Q: What does HSE06+D3 give for CaPS3 [R-3, rhombohedral] (+1.5% axial strain in the [1-100] direction)?
A: The calculated smallest direct gap is 3.934 eV, the energy relative to the unstrained cell is 0.927 meV/atom and the uniaxial stress, positive in tension is 0.879 GPa.

Q: What does HSE06 hybrid DFT give for SrCF [C2/m, monoclinic] (under biaxial strain of -3% in the (001) plane)?
A: The calculated smallest direct gap is 5.313 eV, the energy relative to the unstrained cell is 10.85 meV/atom and the mean in-plane stress, positive in tension is -3.224 GPa.